DFT results

Calculations on orthorhombic SnSiO$_{4}$ (Pmma, no. 51) with rigid-ion Morse (force field) yield a unit-cell volume of 268.7 Å³ and a number of formula units Z of 2.
With r2SCAN+SOC, we obtain for tetragonal MgHfZrAg (P4mm, no. 99) a unit-cell volume (4 atoms) of 83.81 Å³ and a volume per atom of 20.95 Å³.
Calculations on monoclinic Ba$_{2}$Bi$_{2}$O$_{2}$Te$_{3}$ (C2/m, no. 12) with HSE12s yield a unit-cell volume of 550.1 Å³ and a number of formula units Z of 2.
With SevenNet-l3i5 (machine-learned potential), we obtain for monoclinic AlV$_{3}$O$_{6}$ (Pm, no. 6) (remark: doubtful: it relaxed to a cell whose proportions differ from the given one's by over 8%) a unit-cell volume of 108.9 Å³ and a number of atoms in the cell of 10.
Calculations on Ca3Hg3As2Sb (P-62m) with MS1 yield a unit-cell volume (9 atoms) of 228.8 Å³.
Calculations on BO2N (Pmm2) with PBE+D3(BJ) yield a unit-cell volume (Z = 1) of 35.38 Å³.
With LDA, we obtain for tetragonal Pb$_{6}$SiGeO$_{2}$ (P4/mmm, no. 123) a unit-cell volume of 232.1 Å³ and a number of formula units Z of 1.
Calculations on orthorhombic RbCuScS$_{3}$ (Cmcm, no. 63) with r2SCAN yield a unit-cell volume of 551.0 Å³ and a number of atoms in the cell of 24.
Calculations on trigonal Hf$_{3}$NbAl$_{2}$ (P$\bar{3}$m1, no. 164) with r2SCAN yield a unit-cell volume (Z = 1) of 114.4 Å³.
With r2SCAN, we obtain for YPt2 (Fd-3m) a unit-cell volume of 447.7 Å³ and a number of formula units Z of 8.
With PBE, we obtain for orthorhombic TaTi$_{3}$O$_{8}$ (C222, no. 21) a unit-cell volume (Z = 2) of 291.1 Å³.
Calculations on tetragonal LaIrSi$_{3}$ (I4mm, no. 107) with PBEsol yield a unit-cell volume of 177.7 Å³ and a number of formula units Z of 2.